First-principles data

formula & space group & theory & remark & bulk over shear modulus & longitudinal sound speed [km/s] & transverse sound speed [km/s] & mean sound speed [km/s] & Debye temperature [K] & minimum lattice thermal conductivity [W/(m K)] \\
\hline
triclinic C8H10Br2Cl4N6O2Pd & P-1, #2 & r²SCAN+rVV10 & - & 2.37 & 3.33 & 1.73 & 1.94 & 244 & 0.68 \\
cubic ZnIrCoTa & F-43m, #216 & r²SCAN & metallic, and in good metals electrons carry most of the heat & 2.75 & 4.83 & 2.39 & 2.68 & 331 & 0.92 \\
monoclinic NbTi5C5 & C2/m, #12 & r²SCAN & metallic, and in good metals electrons carry most of the heat & 1.41 & 9.34 & 5.64 & 6.24 & 828 & 2.3 \\
monoclinic Ti2O9P2 & C2/m, #12 & r²SCAN & - & 1.63 & 7.51 & 4.36 & 4.84 & 639 & 1.8 \\
monoclinic MnWP2O8 & P2_1/m, #11 & r²SCAN+U & - & 1.61 & 4.45 & 2.59 & 2.88 & 372 & 1.0 \\
Pt5GaSi & P4/mmm & r²SCAN & metallic, and in good metals electrons carry most of the heat & 2.81 & 4.52 & 2.22 & 2.50 & 300 & 0.81 \\
Mn(AsF6)2 & P-1 & r²SCAN+U+rVV10 & - & 1.68 & 3.39 & 1.95 & 2.17 & 280 & 0.76 \\
Pt3Bi4 & C2/m & r²SCAN & metallic, and in good metals electrons carry most of the heat & 2.92 & 2.97 & 1.44 & 1.62 & 165 & 0.38 \\